| Crystal | Symmetry | Method | Energy above the hull (EAH) [meV atom⁻¹] | Crystal binding energy relative to isolated atoms [eV atom⁻¹] | Density of states at the Fermi level [per eV per atom] | γ_band [mJ/(mol K²)] | D_calc [g/cc] |
|---|---|---|---|---|---|---|---|
| Mn2ScYSi2C | Cm | r²SCAN | 17 | 5.13 | 0.47 | 7.70 | 4.78 |